a-Ta0.84Hf0.16O2.42 by r2SCAN+rVV10 (remark: a learned potential made the glass) → electronic dielectric constant ε_el 4.41, static relative permittivity 20.6
amorphous Al₀.₇₉Sr₀.₂₁Ox by r2SCAN+rVV10 (remark: a learned potential made the glass) → electronic dielectric constant ε_el 2.79, static relative permittivity 9.08
a-SiBBaOxNy (Si:B:Ba = 62:27:11, O:N = 81:19) by r2SCAN+rVV10 (remark: a learned potential made the glass) → electronic dielectric constant ε_el 2.53, static relative permittivity 5.87
amorphous Ta78Y22 oxide by r2SCAN+rVV10 (remark: a learned potential made the glass) → electronic dielectric constant ε_el 4.38, static relative permittivity 20.5
a-Hf0.62Zr0.38O2 by r2SCAN+rVV10 (remark: a learned potential made the glass) → electronic dielectric constant ε_el 4.46, static relative permittivity 21.9
a-Al0.6Si0.23Ta0.17O1.785 by r2SCAN+rVV10 (remark: a learned potential made the glass) → electronic dielectric constant ε_el 2.91, static relative permittivity 8.38
a-SiMgOxNy (Si:Mg = 86:14, O:N = 75:25) by r2SCAN+rVV10 (remark: a learned potential made the glass) → electronic dielectric constant ε_el 2.75, static relative permittivity 6.22
a-In0.66Sn0.2Mg0.14O1.53 by r2SCAN+rVV10 (remark: a learned potential made the glass) → electronic dielectric constant ε_el 4.33, static relative permittivity 15.8
a-Hf0.62Ta0.38O2.19 by r2SCAN+rVV10 (remark: a learned potential made the glass) → electronic dielectric constant ε_el 4.38, static relative permittivity 20.1
a-Si0.67P0.28K0.05O2.065 by r2SCAN+rVV10 (remark: a learned potential made the glass; the cells have voids) → electronic dielectric constant ε_el 2.21, static relative permittivity 4.55
amorphous Ta33Nb30Ti25Ga12 oxide by r2SCAN+rVV10 (remark: a learned potential made the glass) → electronic dielectric constant ε_el 4.40, static relative permittivity 19.2
Zn-Si-O glass (cation ratio Zn:Si = 70:30) by r2SCAN+rVV10 (remark: a learned potential made the glass) → electronic dielectric constant ε_el 3.20, static relative permittivity 9.53
a-LaAlSrOxNy (La:Al:Sr = 53:29:18, O:N = 84:16) by r2SCAN+rVV10 (remark: a learned potential made the glass) → electronic dielectric constant ε_el 4.04, static relative permittivity 19.4
a-Ti0.62Ta0.23Sc0.1Zr0.05O2.065 by r2SCAN+rVV10 (remark: a learned potential made the glass) → electronic dielectric constant ε_el 5.10, static relative permittivity 26.7
amorphous Hf67Lu18Ta9La6 oxide by r2SCAN+rVV10 (remark: a learned potential made the glass) → electronic dielectric constant ε_el 4.30, static relative permittivity 20.8
Mg-Al-B-Si-O glass (cation ratio Mg:Al:B:Si = 44:34:14:8) by r2SCAN+rVV10 (remark: a learned potential made the glass) → electronic dielectric constant ε_el 2.68, static relative permittivity 7.99
a-HfLaSiOxNy (Hf:La:Si = 50:39:11, O:N = 53:47) by r2SCAN+rVV10 (remark: a learned potential made the glass) → electronic dielectric constant ε_el 5.31, static relative permittivity 24.3
a-Ge47Se31Te22 by r2SCAN+rVV10 (remark: a learned potential made the glass) → electronic dielectric constant ε_el 14.4, static relative permittivity 26.4
amorphous Hf80Ti20 oxide by r2SCAN+rVV10 (remark: a learned potential made the glass) → electronic dielectric constant ε_el 4.60, static relative permittivity 22.4
a-Si–N–H (49 at.% Si, 11 at.% N and 40 at.% H, ρ = 1.806 g/cm³) by r2SCAN+rVV10 (remark: a learned potential made the glass) → electronic dielectric constant ε_el 6.63, static relative permittivity 8.42
a-SiCaOxNy (Si:Ca = 79:21, O:N = 68:32) by r2SCAN+rVV10 (remark: a learned potential made the glass) → electronic dielectric constant ε_el 2.96, static relative permittivity 7.64
a-SiAlOxNy (Si:Al = 81:19, O:N = 52:48) by r2SCAN+rVV10 (remark: a learned potential made the glass) → electronic dielectric constant ε_el 3.20, static relative permittivity 7.16
amorphous Zr67Hf33 oxide by r2SCAN+rVV10 (remark: a learned potential made the glass) → electronic dielectric constant ε_el 4.68, static relative permittivity 23.2
a-ScHfZrOxNy (Sc:Hf:Zr = 37:35:28, O:N = 88:12) by r2SCAN+rVV10 (remark: a learned potential made the glass) → electronic dielectric constant ε_el 4.86, static relative permittivity 23.0